DFT results

ZnO, Na–Li complex (Na_Zn–Li_i) by HSE (remark: a level of Na_Zn may be missing) => binding energy (positive if they attract) (Na_Zn(-1) + Li_i(+1) → Na_Zn–Li_i(0)) 0.66 eV
beta-Si3N4 in P6_3/m, hexagonal, Al–Al complex (AlSi–AlSi) by HSE => binding energy (positive if they attract) (Al_Si(0) + Al_Si(0) → Al_Si–Al_Si(0)) 0.20 eV, binding energy (positive if they attract) (Al_Si(-1) + Al_Si(0) → Al_Si–Al_Si(-1)) 0.27 eV, binding energy (positive if they attract) (Al_Si(-1) + Al_Si(-1) → Al_Si–Al_Si(-2)) -0.74 eV
wurtzite GaN in P63mc, Fe on Ga's site next to Sc on Ga's site by HSE => binding energy (positive if they attract) (Fe_Ga(0) + Sc_Ga(0) + h⁺ → Fe_Ga–Sc_Ga(+1)) 0.06 eV, binding energy (positive if they attract) (Fe_Ga(0) + Sc_Ga(0) → Fe_Ga–Sc_Ga(0)) 0.04 eV, binding energy (positive if they attract) (Fe_Ga(-1) + Sc_Ga(0) → Fe_Ga–Sc_Ga(-1)) 0.09 eV
monoclinic ZrO2 in P2_1/c, monoclinic, C–Si complex (CO–SiZr) by HSE (remark: the host may rearrange around C_O(+4)) => binding energy (positive if they attract) (C_O(+4) + Si_Zr(0) → C_O–Si_Zr(+4)) 3.00 eV
C in Fd-3m, As on C's site next to Mg on C's site by r²SCAN => binding energy (positive if they attract) (As_C(+1) + Mg_C(0) → As_C–Mg_C(+1)) 2.66 eV, binding energy (positive if they attract) (As_C(+1) + Mg_C(-1) → As_C–Mg_C(0)) 2.46 eV, binding energy (positive if they attract) (As_C(+1) + Mg_C(-2) → As_C–Mg_C(-1)) 2.16 eV
α-quartz SiO2, C–Zr complex (CO–ZrSi) by PBE0 (remark: C_O–Zr_Si(-1) has rearranged away from the named sites) => binding energy (positive if they attract) (C_O(-1) + Zr_Si(0) → C_O–Zr_Si(-1)) 0.52 eV
hexagonal La2O3 in P-3m1, trigonal, Ge–Ge complex (GeLa–GeLa) by PBE0 (remark: some electrons of Ge_La–Ge_La(-4) may be the host's own; Ge_La–Ge_La(-4) may not be converged; the host may rearrange around Ge_La–Ge_La(-4)) => binding energy (positive if they attract) (Ge_La(-3) + Ge_La(-1) → Ge_La–Ge_La(-4)) -0.04 eV
monoclinic HfO2 in P2_1/c, monoclinic, Al–Ba complex (AlHf–BaHf) by r²SCAN => binding energy (positive if they attract) (Al_Hf(-1) + Ba_Hf(-2) → Al_Hf–Ba_Hf(-3)) 0.60 eV
beta-Ga2O3 in C2/m, Sn on Ga's site next to interstitial H by HSE => binding energy (positive if they attract) (Sn_Ga(+1) + H_i(+1) → Sn_Ga–H_i(+2)) -0.40 eV, binding energy (positive if they attract) (Sn_Ga(+1) + H_i(+1) + 2 e⁻ → Sn_Ga–H_i(0)) 0.05 eV
ZnTe, N–vacancy complex (NTe–VTe) by HSE (remark: N_Te–v_Te can rearrange into a lower defect; v_Te can rearrange into a lower defect) => binding energy (positive if they attract) (N_Te(-1) + v_Te(+2) → N_Te–v_Te(+1)) 0.82 eV
cubic Y2O3 in Ia-3, vacancy of O next to interstitial H by HSE => binding energy (positive if they attract) (Fermi level at the host's own trapped hole's level) -0.49 eV, binding energy (positive if they attract) (Fermi level at the conduction band's bottom) -0.12 eV
alpha-quartz GeO2 in P3_121, trigonal, Si–H complex (Si_Ge–H_i) by PBE0 (remark: the host may rearrange around Si_Ge–H_i(-1); the host may rearrange around H_i(-1)) => binding energy (positive if they attract) (Si_Ge(0) + H_i(-1) → Si_Ge–H_i(-1)) 0.00 eV
hafnon (HfSiO4), Ti–vacancy complex (TiHf–VHf) by r²SCAN (remark: the host may rearrange around Ti_Hf–v_Hf(+2); the host may rearrange around v_Hf(+2)) => binding energy (positive if they attract) (Ti_Hf(0) + v_Hf(+2) → Ti_Hf–v_Hf(+2)) 0.64 eV
2H-WS2 in P63/mmc, vacancy of W next to interstitial H by HSE => binding energy (positive if they attract) (Fermi level at the valence band's top) 1.52 eV, binding energy (positive if they attract) (Fermi level at mid-gap) 2.18 eV, binding energy (positive if they attract) (between neutral defects) 2.54 eV
AlN, Si–N complex (Si_Al–N_i) by HSE => binding energy (positive if they attract) (Fermi level at the valence band's top) -1.26 eV, binding energy (positive if they attract) (Fermi level at mid-gap) 1.24 eV, binding energy (positive if they attract) (between neutral defects) 4.13 eV
α-SnO in P4/nmm, K on Sn's site next to N on O's site by r²SCAN => binding energy (positive if they attract) (K_Sn(-1) + N_O(-1) → K_Sn–N_O(-2)) -0.83 eV
Ge, F–H complex (F_i–H_i) by HSE => binding energy (positive if they attract) (F_i(-1) + H_i(+1) → F_i–H_i(0)) 0.87 eV
theta-Al2O3, N–N complex (NO–NO) by r²SCAN => binding energy (positive if they attract) (N_O(+1) + N_O(+2) → N_O–N_O(+3)) 3.01 eV, binding energy (positive if they attract) (N_O(+1) + N_O(+1) → N_O–N_O(+2)) 2.50 eV, binding energy (positive if they attract) (N_O(0) + N_O(0) → N_O–N_O(0)) 1.72 eV, binding energy (positive if they attract) (N_O(-1) + N_O(-1) → N_O–N_O(-2)) -0.59 eV
4H-SiC in P6_3mc, hexagonal, N–H complex (N_C–H_i) by HSE => binding energy (positive if they attract) (Fermi level at the valence band's top) -0.44 eV, binding energy (positive if they attract) (Fermi level at mid-gap) 0.34 eV, binding energy (positive if they attract) (Fermi level at the conduction band's bottom) 0.74 eV, binding energy (positive if they attract) (between neutral defects) 2.68 eV
HfZrO4 in Pc, monoclinic, F–vacancy complex (FO–VHf), an ordered alloy by PBE0 (remark: F_O–v_Hf can rearrange into a lower defect; v_Hf can rearrange into a lower defect) => binding energy (positive if they attract) (F_O(+1) + v_Hf(-4) → F_O–v_Hf(-3)) 1.55 eV
cubic BAs in F-43m, cubic, As–Si complex (AsB–SiB) by r²SCAN => binding energy (positive if they attract) (As_B(+2) + Si_B(+1) → As_B–Si_B(+3)) -0.88 eV, binding energy (positive if they attract) (As_B(+1) + Si_B(+1) → As_B–Si_B(+2)) -0.48 eV, binding energy (positive if they attract) (As_B(0) + Si_B(+1) → As_B–Si_B(+1)) -0.09 eV
zinc-blende InP in F-43m, C on P's site next to Zn on In's site by HSE => binding energy (positive if they attract) (Fermi level at mid-gap) -0.56 eV, binding energy (positive if they attract) (Fermi level at the conduction band's bottom) -0.56 eV, binding energy (positive if they attract) (between neutral defects) -0.12 eV
MgO, N–Ti complex (NO–TiMg) by r²SCAN => binding energy (positive if they attract) (N_O(0) + Ti_Mg(+2) → N_O–Ti_Mg(+2)) 0.37 eV, binding energy (positive if they attract) (N_O(-1) + Ti_Mg(+2) → N_O–Ti_Mg(+1)) 2.44 eV, binding energy (positive if they attract) (N_O(-1) + Ti_Mg(+1) → N_O–Ti_Mg(0)) 1.47 eV, binding energy (positive if they attract) (N_O(-1) + Ti_Mg(0) → N_O–Ti_Mg(-1)) 0.25 eV
rutile SnO2 in P42/mnm, In on Sn's site next to N on O's site by HSE => binding energy (positive if they attract) (Fermi level at mid-gap) 0.10 eV, binding energy (positive if they attract) (Fermi level at the conduction band's bottom) -0.46 eV, binding energy (positive if they attract) (between neutral defects) 0.63 eV